DFT results

ordered Cd0.4Hg0.2Zn0.4S (R3m, no. 160) was studied in GGA-PBEsol, where its conventional cell volume (hexagonal axes) equals 676.3 Å³ and its number of atoms in the cell equals 30.

Sr2Mg2In (Immm) was studied in GGA-PBEsol, where its unit cell volume equals 322.5 Å³ and its number of atoms in the cell equals 10.

Al4 As4 In1 Sb1 (Cm, no. 8) was studied in MACE-MPA-0+D3(BJ) (machine-learned potential), where its conventional cell volume equals 496.9 Å³, its number of formula units Z equals 2 and its volume per atom equals 24.85 Å³.

La1 Pd1 Pt1 Y1 (Amm2, no. 38) was studied in optPBE-vdW, where its cell volume equals 193.6 Å³, its number of atoms in the cell equals 8 and its volume per atom equals 24.20 Å³.

Within PET-OMat-S (machine-learned potential), La2 Li1 Pt1 (Pmc21, no. 26) is found to have a unit cell volume of 212.8 Å³, a number of atoms in the cell of 8 and a volume per atom of 26.60 Å³.

Au1 Ca2 Pt1 (Fm-3m, no. 225) was studied in r2SCAN meta-GGA, where its cell volume (16 atoms) equals 355.4 Å³.

CuAu-ordered In0.5Ga0.5Sb was studied in SevenNet-l3i5 (machine-learned potential), where its unit cell volume (4 atoms) equals 132.4 Å³.

Within SevenNet-l3i5 (machine-learned potential), Zn4Cd2SnO8 (I4/mmm) is found to have a unit-cell volume of 372.5 Å³ and a number of atoms in the cell of 30.